First-principles data

Task: estimate the r²SCAN result for Ta3RhGe2C (space group #216).
Answer: net magnetic moment per formula unit 0.00 μB

Q: What does LDA give for HfTiCoSi2 (space group I-4m2)?
A: The magnetic moment is 0.24 μB/formula unit.

Q: What does r2SCAN+U give for MgNiO2 (space group #166)?
A: The magnetic moment is 0.00 μB/formula unit.

Q: What does SCAN give for ReAg2Cl6 (space group #148) (remark: other calculations of this phase find no net moment)?
A: The magnetic moment per formula unit is 3.00 μB.